[HSE06] Na2AsH (I4mm): theoretical E_g^dir = 1.72 eV, theoretical band gap with SOC = 1.64 eV
[r2SCAN+U] FeNpTiO6 (P42nm): volume per atom = 11.8 A^3/atom
[r2SCAN+rVV10] ZnBr2 (I41/acd): square root of the per-axis mean-square displacement (MSD) of Zn at 0 K = 0.053 angstrom, square root of the per-axis mean-square displacement (MSD) of Br at 0 K = 0.054 angstrom
[PET-MAD-S 1.6 (machine-learned potential)] Rb2ThSnS4 (P2/m) (remark: without LO-TO splitting): ω_max(Γ) = 297 1/cm
[r2SCAN+rVV10] C10H13ClN2O4S (C2/m): EFG V_zz (S) = 1.98 ×10²¹ V/m², S-site field-gradient asymmetry parameter = 0.49, modulus of the sulfur nuclear quadrupole coupling e²Qq/h = 3.32 MHz, highest S NQR frequency = 1.72 MHz, EFG V_zz (Cl) = 35.5 ×10²¹ V/m², Cl-site field-gradient asymmetry parameter = 0.09
[r2SCAN] CaRhIr(211) (P4_122): surface formation energy = 1.70 J/m^2
[r2SCAN+rVV10 with HSE06 band edges] chalcopyrite CaGeN2(001)/tetragonal BaTe3(001) interface: valence-band edge of CaGeN2 above that of BaTe3 = -0.95 eV, conduction-band edge of CaGeN2 above that of BaTe3 = 1.68 eV
[r2SCAN] Ba2Pt6SiP (R-3m): shear modulus = 37.3 GPa, elastic modulus = 102 GPa, Poisson's ratio ν = 0.37, theoretical density = 12.2 g/cm3, bulk modulus = 131 GPa, A^U = 0.31